## MgRh3B (space group Pm-3m)
DFT (r2SCAN) results
d_NN(Rh–B): 2.04 Å
d_NN(Mg–Rh): 2.88 Å

## CeHIBr (space group P-3m1)
r2SCAN+rVV10 results
d_NN(Ce–H): 2.37 Å
d_NN(Ce–Br): 3.04 Å
d_NN(H–I): 3.21 Å

## La5CoGa (space group C2/c)
DFT (r2SCAN) results
d_NN(La–Co): 2.46 Å
d_NN(La–Ga): 3.10 Å

## Au3Sb (space group Cmcm)
DFT (r2SCAN) results
d_NN(Au–Sb): 2.83 Å
closest Au–Au contact distance: 2.84 Å

## WAlB (space group Cmcm)
DFT (r2SCAN) results
closest B–B contact distance: 1.83 Å
d_NN(Al–B): 2.30 Å
d_NN(W–B): 2.36 Å

## CsZnPdF5 (space group Imma)
DFT (r2SCAN) results
d_NN(Pd–F): 1.97 Å
d_NN(Zn–F): 2.03 Å
d_NN(Cs–F): 2.96 Å

## CuHgPaTe3 (space group P21/m)
r2SCAN+rVV10 results
d_NN(Cu–Te): 2.61 Å
d_NN(Pa–Te): 2.91 Å
d_NN(Hg–Te): 3.51 Å

## Ti3NbZn (space group C2/m)
DFT (r2SCAN) results
closest Zn–Zn contact distance: 2.55 Å
d_NN(Ti–Zn): 2.68 Å
closest Nb–Nb contact distance: 2.72 Å

## Li3SmY2Se6 (space group C2/m)
DFT (r2SCAN) results
d_NN(Li–Se): 2.82 Å
d_NN(Y–Se): 2.86 Å
d_NN(Sm–Se): 2.90 Å

## Nb6CP2 (space group C2/m)
DFT (r2SCAN) results
d_NN(Nb–C): 2.20 Å
d_NN(Nb–P): 2.54 Å

## Ni4Ir2GaSi (space group P-4m2)
DFT (r2SCAN) results
d_NN(Ir–Si): 2.47 Å
d_NN(Ni–Ir): 2.47 Å
closest Ni–Ni contact distance: 2.49 Å
d_NN(Ni–Ga): 2.58 Å

## Sr2MnS3 (space group Pnma)
DFT (r2SCAN) results
d_NN(Mn–S): 2.37 Å
d_NN(Sr–S): 2.95 Å

## N-Nb2O5
DFT (r2SCAN) results
d_NN(Nb–O): 1.75 Å

## RbMgAuSe2 (space group Cmme)
r2SCAN+rVV10 results
d_NN(Au–Se): 2.44 Å
d_NN(Mg–Se): 2.61 Å
d_NN(Rb–Se): 3.50 Å

## TiW2 (space group I4/mmm)
DFT (r2SCAN) results
closest W–W contact distance: 2.68 Å
d_NN(Ti–W): 2.78 Å

## MgTcCl6 (space group C2/m)
r2SCAN+rVV10 results
d_NN(Tc–Cl): 2.34 Å
d_NN(Mg–Cl): 2.46 Å